La2Au3In in Fmmm, orthorhombic by r²SCAN => ε″ (interband, 0.5 eV) 79, ε″ (interband, 0.75 eV) 53, ε″ (interband, 1 eV) 32, ε″ (interband, 1.25 eV) 23, ε″ (interband, 1.5 eV) 19, ε″ (interband, 2 eV) 13
Ca4Pd3Ag in Pmm2, orthorhombic by r²SCAN => ε″ (interband, 3 eV) 6.3, ε″ (interband, 5 eV) 3.8
AgAu4In in Cmmm, orthorhombic by r²SCAN => ε″ (interband, 3 eV) 5.6, ε″ (interband, 5 eV) 4.7
Zr4Zn2N in Fd-3m, cubic by r²SCAN => ε″ (interband, 0.5 eV) 60, ε″ (interband, 0.75 eV) 36, ε″ (interband, 1 eV) 36, ε″ (interband, 1.25 eV) 29, ε″ (interband, 1.5 eV) 23, ε″ (interband, 2 eV) 20
Y2CuSi3 in Fmmm by r²SCAN => ε″ (interband, 3 eV) 13, ε″ (interband, 5 eV) 9.5
LaRhPdIn in P-3m1 by r²SCAN => ε″ (interband, 0.5 eV) 80, ε″ (interband, 0.75 eV) 40, ε″ (interband, 1 eV) 31, ε″ (interband, 1.25 eV) 23, ε″ (interband, 1.5 eV) 18, ε″ (interband, 2 eV) 12
Ba2NiPd3Sn4 in P-4m2, tetragonal by r²SCAN => ε″ (interband, 3 eV) 5.8, ε″ (interband, 5 eV) 6.8
ScMgNiRh in P4mm, tetragonal by r²SCAN => ε″ (interband, 0.5 eV) 144, ε″ (interband, 0.75 eV) 73, ε″ (interband, 1 eV) 43, ε″ (interband, 1.25 eV) 33, ε″ (interband, 1.5 eV) 22, ε″ (interband, 2 eV) 11
SrCuGe in I41md, tetragonal by r²SCAN => ε″ (interband, 0.5 eV) 33, ε″ (interband, 0.75 eV) 16, ε″ (interband, 1 eV) 12, ε″ (interband, 1.25 eV) 16, ε″ (interband, 1.5 eV) 25, ε″ (interband, 2 eV) 11
Sr3Pd4Sn2 in C2/m, monoclinic by r²SCAN => ε″ (interband, 3 eV) 5.9, ε″ (interband, 5 eV) 5.0
CaSnSb in P4/nmm, tetragonal by r2SCAN+rVV10 => ε″ (interband, 0.5 eV) 4.4, ε″ (interband, 0.75 eV) 4.2, ε″ (interband, 1 eV) 6.8, ε″ (interband, 1.25 eV) 12, ε″ (interband, 1.5 eV) 13, ε″ (interband, 2 eV) 10
Cu2Si in Immm by r²SCAN => ε″ (interband, 3 eV) 11, ε″ (interband, 5 eV) 8.3
Sc2SiSb in Cmcm, orthorhombic by r²SCAN => ε″ (interband, 0.5 eV) 37, ε″ (interband, 0.75 eV) 27, ε″ (interband, 1 eV) 25, ε″ (interband, 1.25 eV) 18, ε″ (interband, 1.5 eV) 15, ε″ (interband, 2 eV) 16
SrMgPdZn2 in Imm2, orthorhombic by r²SCAN => ε″ (interband, 0.5 eV) 94, ε″ (interband, 0.75 eV) 66, ε″ (interband, 1 eV) 43, ε″ (interband, 1.25 eV) 28, ε″ (interband, 1.5 eV) 22, ε″ (interband, 2 eV) 9.6
CaAu2Al in R-3m by r²SCAN => ε″ (interband, 3 eV) 5.8, ε″ (interband, 5 eV) 5.9
Hf2MoRu in P4/mmm, tetragonal by r²SCAN => ε″ (interband, 3 eV) 14, ε″ (interband, 5 eV) 13
Y3Pt3Al8 in C2/m, monoclinic by r²SCAN => ε″ (interband, 3 eV) 14, ε″ (interband, 5 eV) 8.0
Ti2Rh3In2 in R-3m, rhombohedral by r²SCAN => ε″ (interband, 0.5 eV) 33, ε″ (interband, 0.75 eV) 31, ε″ (interband, 1 eV) 25, ε″ (interband, 1.25 eV) 22, ε″ (interband, 1.5 eV) 20, ε″ (interband, 2 eV) 18
CaAu5Ge2 in Immm, orthorhombic by r²SCAN => ε″ (interband, 3 eV) 10, ε″ (interband, 5 eV) 6.0
Y4Ni2Zn3 in P2/m by r²SCAN => ε″ (interband, 0.5 eV) 79, ε″ (interband, 0.75 eV) 54, ε″ (interband, 1 eV) 31, ε″ (interband, 1.25 eV) 23, ε″ (interband, 1.5 eV) 19, ε″ (interband, 2 eV) 15
NiAlSi in R-3m, rhombohedral by r²SCAN => ε″ (interband, 3 eV) 18, ε″ (interband, 5 eV) 11
MgCu2Ge in Cmcm by r²SCAN => ε″ (interband, 0.5 eV) 63, ε″ (interband, 0.75 eV) 32, ε″ (interband, 1 eV) 27, ε″ (interband, 1.25 eV) 25, ε″ (interband, 1.5 eV) 23, ε″ (interband, 2 eV) 21
LaRhAuSi2 in I-4m2, tetragonal by r²SCAN => ε″ (interband, 3 eV) 8.6, ε″ (interband, 5 eV) 8.2
LiGe in I41/amd, tetragonal by r²SCAN => ε″ (interband, 0.5 eV) 65, ε″ (interband, 0.75 eV) 43, ε″ (interband, 1 eV) 32, ε″ (interband, 1.25 eV) 22, ε″ (interband, 1.5 eV) 21, ε″ (interband, 2 eV) 26
Y3AgN in Imma by r²SCAN => ε″ (interband, 0.5 eV) 20, ε″ (interband, 0.75 eV) 16, ε″ (interband, 1 eV) 16, ε″ (interband, 1.25 eV) 17, ε″ (interband, 1.5 eV) 12, ε″ (interband, 2 eV) 9.7
RhIr in C2/m by r²SCAN => ε″ (interband, 3 eV) 16, ε″ (interband, 5 eV) 4.1
CaY2Au3In3 in Amm2 by r²SCAN => ε″ (interband, 0.5 eV) 21, ε″ (interband, 0.75 eV) 14, ε″ (interband, 1 eV) 32, ε″ (interband, 1.25 eV) 42, ε″ (interband, 1.5 eV) 32, ε″ (interband, 2 eV) 22
VCrFeAl in F-43m, cubic by r²SCAN => ε″ (interband, 0.5 eV) 28, ε″ (interband, 0.75 eV) 19, ε″ (interband, 1 eV) 20, ε″ (interband, 1.25 eV) 25, ε″ (interband, 1.5 eV) 27, ε″ (interband, 2 eV) 27
Hf3TiRh2 in P4mm by r²SCAN => ε″ (interband, 3 eV) 15, ε″ (interband, 5 eV) 9.5
Nb14SnSb in Cmmm, orthorhombic by r²SCAN => ε″ (interband, 0.5 eV) 100, ε″ (interband, 0.75 eV) 59, ε″ (interband, 1 eV) 46, ε″ (interband, 1.25 eV) 46, ε″ (interband, 1.5 eV) 38, ε″ (interband, 2 eV) 24
MoRh4Pt4 in I4/mmm, tetragonal by r²SCAN => ε″ (interband, 3 eV) 19, ε″ (interband, 5 eV) 4.8
Zn6Ga2Al in P-1, triclinic by r²SCAN => ε″ (interband, 3 eV) 9.9, ε″ (interband, 5 eV) 1.5